Calculated properties

Formula  Space group  Theory  Result
Sr2PbO4 (strontium orthoplumbate)  Pbam  r²SCAN  rms vibrational amplitude of strontium along a single axis at T = 298 K 0.080 Å; rms vibrational amplitude of lead along a single axis at T = 298 K 0.068 Å; rms vibrational amplitude of oxygen along a single axis at T = 298 K 0.086 Å
FeB-type CuLa  -  r²SCAN  rms vibrational amplitude of lanthanum along a single axis at T = 298 K 0.117 Å; rms vibrational amplitude of copper along a single axis at T = 298 K 0.124 Å
α-PbMgNa2  -  r²SCAN  rms vibrational amplitude of sodium along a single axis at T = 298 K 0.167 Å; rms vibrational amplitude of magnesium along a single axis at T = 298 K 0.144 Å; rms vibrational amplitude of lead along a single axis at T = 298 K 0.116 Å
CrS2 (chromium disulfide)  R3m  r2SCAN+rVV10  rms vibrational amplitude of chromium along a single axis at T = 298 K 0.076 Å; rms vibrational amplitude of sulfur along a single axis at T = 298 K 0.083 Å
Y2BaS4  Pnma  r2SCAN+rVV10  rms vibrational amplitude of barium along a single axis at T = 298 K 0.092 Å; rms vibrational amplitude of yttrium along a single axis at T = 298 K 0.085 Å; rms vibrational amplitude of sulfur along a single axis at T = 298 K 0.091 Å
IrSnS  P21/c  r²SCAN  rms vibrational amplitude of tin along a single axis at T = 298 K 0.068 Å; rms vibrational amplitude of iridium along a single axis at T = 298 K 0.061 Å; rms vibrational amplitude of sulfur along a single axis at T = 298 K 0.069 Å
Co2K3F7  C2  r2SCAN+U  rms vibrational amplitude of potassium along a single axis at T = 298 K 0.122 Å; rms vibrational amplitude of cobalt along a single axis at T = 298 K 0.079 Å; rms vibrational amplitude of fluorine along a single axis at T = 298 K 0.127 Å
RhCrAs  P-62m  r²SCAN  rms vibrational amplitude of chromium along a single axis at T = 298 K 0.086 Å; rms vibrational amplitude of rhodium along a single axis at T = 298 K 0.074 Å; rms vibrational amplitude of arsenic along a single axis at T = 298 K 0.072 Å
GaInSr2O5  Cmc21  r²SCAN  rms vibrational amplitude of strontium along a single axis at T = 298 K 0.079 Å; rms vibrational amplitude of indium along a single axis at T = 298 K 0.068 Å; rms vibrational amplitude of gallium along a single axis at T = 298 K 0.069 Å; rms vibrational amplitude of oxygen along a single axis at T = 298 K 0.083 Å
Zn2CaSrF8  I-4  r²SCAN  rms vibrational amplitude of strontium along a single axis at T = 298 K 0.096 Å; rms vibrational amplitude of calcium along a single axis at T = 298 K 0.100 Å; rms vibrational amplitude of zinc along a single axis at T = 298 K 0.113 Å; rms vibrational amplitude of fluorine along a single axis at T = 298 K 0.137 Å
CuSeO4·H2O  P-1  r²SCAN  rms vibrational amplitude of copper along a single axis at T = 298 K 0.101 Å; rms vibrational amplitude of hydrogen along a single axis at T = 298 K 0.177 Å; rms vibrational amplitude of selenium along a single axis at T = 298 K 0.089 Å; rms vibrational amplitude of oxygen along a single axis at T = 298 K 0.118 Å
monazite-type CaSeO4  P21/c  r²SCAN  rms vibrational amplitude of calcium along a single axis at T = 298 K 0.097 Å; rms vibrational amplitude of selenium along a single axis at T = 298 K 0.080 Å; rms vibrational amplitude of oxygen along a single axis at T = 298 K 0.114 Å
Cs2MnF6  Fm-3m  r2SCAN+U  rms vibrational amplitude of cesium along a single axis at T = 298 K 0.158 Å; rms vibrational amplitude of manganese along a single axis at T = 298 K 0.140 Å; rms vibrational amplitude of fluorine along a single axis at T = 298 K 0.172 Å
CoBi3O7  Ama2  r2SCAN+U  rms vibrational amplitude of bismuth along a single axis at T = 298 K 0.075 Å; rms vibrational amplitude of cobalt along a single axis at T = 298 K 0.064 Å; rms vibrational amplitude of oxygen along a single axis at T = 298 K 0.089 Å
YSiO  R-3m  r²SCAN  rms vibrational amplitude of yttrium along a single axis at T = 298 K 0.067 Å; rms vibrational amplitude of silicon along a single axis at T = 298 K 0.074 Å; rms vibrational amplitude of oxygen along a single axis at T = 298 K 0.077 Å
ordered ZnSe0.8S0.2  R3m  r²SCAN  rms vibrational amplitude of zinc along a single axis at T = 298 K 0.111 Å; rms vibrational amplitude of selenium along a single axis at T = 298 K 0.096 Å; rms vibrational amplitude of sulfur along a single axis at T = 298 K 0.093 Å
Pd2GeO6  C2/m  r2SCAN+rVV10  rms vibrational amplitude of palladium along a single axis at T = 298 K 0.066 Å; rms vibrational amplitude of germanium along a single axis at T = 298 K 0.073 Å; rms vibrational amplitude of oxygen along a single axis at T = 298 K 0.078 Å
BaNi2P2O8  R-3  r2SCAN+U  rms vibrational amplitude of barium along a single axis at T = 298 K 0.096 Å; rms vibrational amplitude of nickel along a single axis at T = 298 K 0.071 Å; rms vibrational amplitude of phosphorus along a single axis at T = 298 K 0.065 Å; rms vibrational amplitude of oxygen along a single axis at T = 298 K 0.084 Å
NbSr5N5  Pbcm  r²SCAN  rms vibrational amplitude of strontium along a single axis at T = 298 K 0.089 Å; rms vibrational amplitude of niobium along a single axis at T = 298 K 0.067 Å; rms vibrational amplitude of nitrogen along a single axis at T = 298 K 0.099 Å
Sn3O4 (tritin tetroxide)  P42/mbc  r²SCAN  rms vibrational amplitude of tin along a single axis at T = 298 K 0.100 Å; rms vibrational amplitude of oxygen along a single axis at T = 298 K 0.109 Å
BaO (barium monoxide)  P63/mmc  r2SCAN+rVV10  rms vibrational amplitude of barium along a single axis at T = 298 K 0.111 Å; rms vibrational amplitude of oxygen along a single axis at T = 298 K 0.131 Å
ZnCuSr2O2Se2  P3m1  r²SCAN  rms vibrational amplitude of strontium along a single axis at T = 298 K 0.102 Å; rms vibrational amplitude of copper along a single axis at T = 298 K 0.115 Å; rms vibrational amplitude of zinc along a single axis at T = 298 K 0.108 Å; rms vibrational amplitude of oxygen along a single axis at T = 298 K 0.104 Å; rms vibrational amplitude of selenium along a single axis at T = 298 K 0.099 Å
Sn2P2Se6 (tin selenohypodiphosphate)  P21/c  r2SCAN+rVV10  rms vibrational amplitude of tin along a single axis at T = 298 K 0.163 Å; rms vibrational amplitude of phosphorus along a single axis at T = 298 K 0.106 Å; rms vibrational amplitude of selenium along a single axis at T = 298 K 0.124 Å
CoNa6S4  P63mc  r²SCAN  rms vibrational amplitude of sodium along a single axis at T = 298 K 0.145 Å; rms vibrational amplitude of cobalt along a single axis at T = 298 K 0.106 Å; rms vibrational amplitude of sulfur along a single axis at T = 298 K 0.117 Å